With r²SCAN, we obtain for Gd4Si3S12 in No. 161 an isochoric heat capacity CV at T = 50 K of 110 J/(mol K), an isochoric heat capacity CV at T = 100 K of 236 J/(mol K), an isochoric heat capacity CV at T = 200 K of 363 J/(mol K), an isochoric heat capacity CV at T = 298 K of 412 J/(mol K), an isochoric heat capacity CV at T = 600 K of 456 J/(mol K) and an isochoric heat capacity CV at T = 1000 K of 467 J/(mol K). With r2SCAN+rVV10, we obtain for CsPdNpSe3 in No. 63 a cohesive energy of 4.35 eV/atom, a DOS(EF) of 0.43 per eV per atom, a bare Sommerfeld coefficient of 6.06 mJ/(mol K²), a ρ_calc of 6.89 g/cm3 and an E_form (SOC) of -1.307 eV/atom. With r²SCAN, we obtain for Ta3AsTe3 in No. 176 a formation energy relative to the convex hull of 28 meV per atom, a cohesive energy of 5.25 eV/atom, a DOS(EF) of 0.24 per eV per atom, a bare Sommerfeld coefficient of 3.92 mJ/(mol K²), a ρ_calc of 9.94 g/cm3 and an E_form (SOC) of -0.452 eV/atom. With PBEsol, we obtain for La4SbAs3 in No. 221 an average linear thermal expansion coefficient at 300 K of 10.31 ppm/°C, a mean Gruneisen parameter ⟨γ⟩ (300 K) of 1.537, an isobaric heat capacity Cp at T = 300 K of 196.56 J/(mol K) and a standard entropy at 298.15 K of 322.08 J/(mol K). With r²SCAN, we obtain for GaAlSe3 in No. 9 an average linear thermal expansion coefficient at 300 K of 9.574 ppm/°C, a mean Gruneisen parameter ⟨γ⟩ (300 K) of 0.616, an isobaric heat capacity Cp at T = 300 K of 115.40 J/(mol K) and a standard entropy at 298.15 K of 168.35 J/(mol K). Calculations on BaMgAl3 in No. 119 with r²SCAN yield a formation energy relative to the convex hull of 7 meV per atom, a cohesive energy of 3.13 eV/atom, a DOS(EF) of 0.35 per eV per atom, a bare Sommerfeld coefficient of 4.15 mJ/(mol K²) and a ρ_calc of 3.20 g/cm3. Experiment gives ZrSi (phase not stated) a linear thermal expansion coefficient of 8.3 10⁻⁶/K. Calculations on beta-ZrSi in Cmcm with r²SCAN yield a lowest zone-center optical phonon frequency (negative if imaginary) of 159.9 1/cm, an average linear thermal expansion coefficient at 300 K of 7.395 ppm/°C, a mean Gruneisen parameter ⟨γ⟩ (300 K) of 1.587, an isobaric heat capacity Cp at T = 300 K of 44.54 J/(mol K) and a standard entropy at 298.15 K of 47.64 J/(mol K). Calculations on BiRuO4 in Pc with r²SCAN yield a S_vib(50 K) of 13.8 J/(mol K), a S_vib(100 K) of 39.6 J/(mol K), a S_vib(200 K) of 91.8 J/(mol K), a S_vib(298 K) of 135.0 J/(mol K), a S_vib(600 K) of 226.8 J/(mol K) and a S_vib(1000 K) of 300.6 J/(mol K). With r²SCAN, we obtain for Nb3VMo in C2/m a formation energy relative to the convex hull of 40 meV per atom, a cohesive energy of 5.96 eV/atom, a DOS(EF) of 0.91 per eV per atom, a bare Sommerfeld coefficient of 10.80 mJ/(mol K²) and a ρ_calc of 8.43 g/cm3. Calculations on V2IrC in No. 194 with r²SCAN yield a formation energy relative to the convex hull of 10 meV per atom, a cohesive energy of 6.64 eV/atom, a DOS(EF) of 0.62 per eV per atom, a bare Sommerfeld coefficient of 5.84 mJ/(mol K²), a ρ_calc of 11.16 g/cm3 and an E_form (SOC) of -0.623 eV/atom. Calculations on YBiO in No. 129 with PET-MAD, harmonic, at constant volume, on a structure that the potential relaxed and DFT didn't yield a harmonic vibrational heat capacity at T = 298 K using a machine-learning force field (MLFF) of 67.5 J/(mol K). Calculations on Ta3Co5 in No. 63 with r²SCAN yield a formation energy relative to the convex hull of 47 meV per atom, a cohesive energy of 6.05 eV/atom, a DOS(EF) of 0.52 per eV per atom, a bare Sommerfeld coefficient of 9.84 mJ/(mol K²), a ρ_calc of 13.06 g/cm3 and an E_form (SOC) of -0.117 eV/atom.